compound & symmetry & functional & result \\
\hline
LaPd2AsP & P4/nmm & DFT (r2SCAN) & arsenic 4s occupation number per atom 1.6; occupied As 4s band center relative to the Fermi level -11.36 eV; arsenic 4p occupation number per atom 3.4; occupied As 4p band center relative to the Fermi level -4.05 eV; phosphorus 3p occupation number per atom 3.7; occupied P 3p band center relative to the Fermi level -3.89 eV \\
Ag2SrSiSe2S2 & C2, no. 5 & DFT (r2SCAN) & silver 4d occupation number per atom 9.8; occupied Ag 4d band center relative to the valence band maximum -4.42 eV; silicon 3p occupation number per atom 2.2; selenium 4p occupation number per atom 4.8; occupied Se 4p band center relative to the valence band maximum -3.69 eV; sulfur 3p occupation number per atom 4.9 \\
NbZrTe4 & C2/m, no. 12 & r2SCAN+rVV10 & zirconium 4d occupation number per atom 3.0; occupied Zr 4d band center relative to the Fermi level -2.79 eV; niobium 4d occupation number per atom 4.2; occupied Nb 4d band center relative to the Fermi level -2.71 eV; tellurium 5s occupation number per atom 1.8; occupied Te 5s band center relative to the Fermi level -11.35 eV \\
K3YSb2O6 & P-3m1 & DFT (r2SCAN) & antimony 5p occupation number per atom 1.8; occupied Sb 5p band center relative to the valence band maximum -3.05 eV; oxygen 2p occupation number per atom 5.1; occupied O 2p band center relative to the valence band maximum -2.04 eV \\
CrHgKF6 & P-31c, no. 163 & r2SCAN+U & fluorine 2p occupation number per atom 5.7; occupied F 2p band center relative to the valence band maximum -3.48 eV \\
SnFeCdO4 & Imma, no. 74 & r2SCAN+U & cadmium 4d occupation number per atom 9.9; occupied Cd 4d band center relative to the Fermi level -8.22 eV; iron 3d occupation number per atom 6.1; occupied Fe 3d band center relative to the Fermi level -3.34 eV; tin 5s occupation number per atom 0.7; occupied Sn 5s band center relative to the Fermi level -8.03 eV \\
RbZrVF7 & Cmcm & r2SCAN+U & fluorine 2p occupation number per atom 5.6; occupied F 2p band center relative to the valence band maximum -6.34 eV \\
Bi2IrZr3Hf3 & P-62m, no. 189 & DFT (r2SCAN) & bismuth 6s occupation number per atom 1.6; occupied Bi 6s band center relative to the Fermi level -11.88 eV; bismuth 6p occupation number per atom 3.6; occupied Bi 6p band center relative to the Fermi level -3.65 eV \\
AuZnCuF6 & C2/c, no. 15 & DFT (r2SCAN) & fluorine 2p occupation number per atom 5.7; occupied F 2p band center relative to the valence band maximum -4.18 eV \\
AuPd6Hf2 & C2/m, no. 12 & DFT (r2SCAN) & hafnium 5d occupation number per atom 2.8; occupied Hf 5d band center relative to the Fermi level -3.15 eV; palladium 4d occupation number per atom 9.3; occupied Pd 4d band center relative to the Fermi level -3.15 eV; gold 5d occupation number per atom 9.6; occupied Au 5d band center relative to the Fermi level -5.24 eV \\
Ag2TeSe2S & Cc, no. 9 & r2SCAN+rVV10 & silver 4d occupation number per atom 9.8; occupied Ag 4d band center relative to the valence band maximum -3.57 eV; tellurium 5s occupation number per atom 1.9; occupied Te 5s band center relative to the valence band maximum -12.28 eV; tellurium 5p occupation number per atom 3.3; selenium 4p occupation number per atom 4.6 \\
Zr3GaAl3 & C2/m & DFT (r2SCAN) & zirconium 4d occupation number per atom 3.1; occupied Zr 4d band center relative to the Fermi level -1.49 eV; gallium 4s occupation number per atom 1.0; occupied Ga 4s band center relative to the Fermi level -7.27 eV; gallium 4p occupation number per atom 2.4; occupied Ga 4p band center relative to the Fermi level -3.19 eV \\
HfPd2Au2 & C2/m & DFT (r2SCAN) & hafnium 5d occupation number per atom 2.9; occupied Hf 5d band center relative to the Fermi level -3.05 eV; palladium 4d occupation number per atom 9.3; occupied Pd 4d band center relative to the Fermi level -2.85 eV; gold 5d occupation number per atom 9.6; occupied Au 5d band center relative to the Fermi level -4.80 eV \\
FeSc6Sb2 & P-62m, no. 189 & DFT (r2SCAN) & scandium 3d occupation number per atom 1.9; occupied Sc 3d band center relative to the Fermi level -1.49 eV; iron 3d occupation number per atom 6.8; occupied Fe 3d band center relative to the Fermi level -2.43 eV; antimony 5s occupation number per atom 1.6; occupied Sb 5s band center relative to the Fermi level -9.99 eV \\
Mo3VTa4 & Pmmm, no. 47 & DFT (r2SCAN) & tantalum 5d occupation number per atom 3.9; occupied Ta 5d band center relative to the Fermi level -2.07 eV; vanadium 3d occupation number per atom 3.8; occupied V 3d band center relative to the Fermi level -1.56 eV; molybdenum 4d occupation number per atom 5.4; occupied Mo 4d band center relative to the Fermi level -2.02 eV \\
RhCr2NaO8 & C2/m, no. 12 & DFT (r2SCAN) & chromium 3d occupation number per atom 3.9; occupied Cr 3d band center relative to the valence band maximum -4.87 eV; rhodium 4d occupation number per atom 7.0; occupied Rh 4d band center relative to the valence band maximum -2.73 eV; oxygen 2p occupation number per atom 4.7; occupied O 2p band center relative to the valence band maximum -3.72 eV \\